Simulation summary

## hexagonal Pt$_2$SnSb (platinum tin antimonide) (space group P-6m2)
r²SCAN results
formation energy: -0.5 eV per atom

## monoclinic Ag$_2$SSnTe$_3$Zn (space group Cm)
LDA results
remark: doubtful: it includes the strain energy of another functional's geometry
formation energy: -0.2 eV per atom